Simulation summary

DFT-r2SCAN run on Co5V4Sb5 (110) (#82), top layer Sb, then Co, from the bulk band edges finished: surface ionization potential = 4.9 eV
DFT-r2SCAN run on Nd6Mg23C (Fm-3m) finished: shear modulus = 26.0 GPa, Young's modulus E = 64.8 GPa, Poisson's coefficient ν = 0.25, crystal density = 3.21 g/cm³, hydrostatic bulk modulus = 42.5 GPa, universal anisotropy index A^U = 0.85
DFT-HSE06 run on PbSnLa4O10 (#10), uniaxial strain ∥ [010]: +4.5%, transverse dimensions constant finished: theoretical minimum vertical band gap = 2.466 eV, harmonic average of the effective mass of holes over crystal directions = 1.846 m_0, E(ε) − E(0) = 25.31 meV per atom, uniaxial stress (tension positive) = 12.47 GPa
r2SCAN shifted to the HSE06 gap run on CrRb2O4 (#62) finished: refractive index n along [100] at λ = 589 nm = 1.87, refractive index along the b axis at 589 nm = 1.86, refractive index at 589 nm for light polarized along c = 1.85; vs experiment: refractive index = 1.71 (orthorhombic, at 589 nm)
DFT-r2SCAN run on Zn3AuIrNiZr3 (#174) finished: L* (CIELAB colour) = 81, a* = -3, CIELAB b* (+ yellow, − blue) = 2, CIELAB chroma C* = 4
r2SCAN with HSE06 band edges run on SnSr2O4 (#64), Sn on the Sr site (Sn(Sr)) (remark: further charges may be stable) finished: emission FWHM at room temperature for electron capture in charge state +1 = 0.67 eV
DFT-r2SCAN run on PdMgSr (001) (#62), top layer Sr, then Pd finished: E_vac − E_F = 2.5 eV
DFT-HSE06 run on MgBaO2 (#63), O vacancy (V(O)), site 4a: 0 0 0 (remark: further charges may be stable) finished: trap level E_t − E_v (2+/+) = 2.38 eV, trap depth E_c − E_t (2+/+) = 2.30 eV, trap level E_t − E_v (+/0) = 3.38 eV, donor ionization energy (+/0) = 1.30 eV
r2SCAN+U run on MnTa2P6O21 (#14) finished: conduction-band effective mass = 6.70 m_0
DFT-HSE06 run on SnHgCa (#194) finished: theoretical bandgap energy = 0.0 eV
DFT-HSE06 run on C10H11ClN2O2S (#2) finished: theoretical E_g^dir = 3.88 eV, theoretical E_g (with SOC) = 3.86 eV
DFT-HSE06 run on MgNH (P6/m), Sc on Mg's site, site 6j at 0.07 0.43 0 finished: trap level E_t − E_v (+/0) = 3.39 eV, donor ionization energy (+/0) = 0.12 eV